DFT results

| Formula | Symmetry | Theory | Pugh's ratio B/G | Longitudinal speed of sound [km s⁻¹] | Transverse sound velocity [km s⁻¹] | Average speed of sound [km s⁻¹] | Characteristic Debye temperature Θ [K] | Glass limit of κ_lat [W/m-K] | measured |
|---|---|---|---|---|---|---|---|---|---|
| Cu2GeSe3 | Cmc21 | r2SCAN | 2.28 | 4.35 | 2.29 | 2.56 | 274 | 0.64 | Cu2GeSe3 (Imm2): transverse speed of sound 2.41 km/s (298 K, ultrasonic), Debye temperature 170 K; Cu2GeSe3 (high-temperature cubic, F-43m): longitudinal speed of sound 4.02 km/s (polycrystal, ultrasonic) |
| WCl4 | P-1 | r2SCAN+U+rVV10 | 1.80 | 2.66 | 1.50 | 1.67 | 171 | 0.37 | - |